First-principles data

[a photodiode's simulation (drift-diffusion, with HSE06's gap and AMSET on r²SCAN's bands)] Sr₃Ga₃N₅ (P1̄), wavelength: 470, thickness: 400, diameter: 20, bias: 0.8, gap: HSE06, bands: semilocal: bandwidth (BW) as a photodiode = 10.02 GHz, quantum efficiency η at λ = 470 nm = 27 %, product of 3 dB bandwidth and QE = 2.66 GHz, saturation current density J_sat = 4336.0 A/cm²
[a photodiode's simulation (drift-diffusion, with HSE06's gap and AMSET on r²SCAN's bands)] ZrSnSe₄ (Imm2): bandwidth (BW) as a photodiode = 1.24 GHz, product of 3 dB bandwidth and QE = 1.24 GHz, saturation current density J_sat = 101.9 A/cm², quantum efficiency η at λ = 780 nm = 100 %
[a photodiode's simulation (drift-diffusion, with HSE06's gap and AMSET on r²SCAN's bands)] Al₃₂O₄₇ (P2), wavelength: 193, thickness: 2000, diameter: 50, bias: 3, gap: HSE06, bands: semilocal: bandwidth (BW) as a photodiode = 3.54 GHz, quantum efficiency η at λ = 193 nm = 100 %, product of 3 dB bandwidth and QE = 3.54 GHz, saturation current density J_sat = 256.5 A/cm²
[a photodiode's simulation (drift-diffusion, with HSE06's gap and AMSET on r²SCAN's bands)] ZrSeS (P3m1) (remark: for evenly absorbed light, since the calculation absorbs none): bandwidth (BW) as a photodiode = 1.69 GHz, saturation current density J_sat = 777.6 A/cm²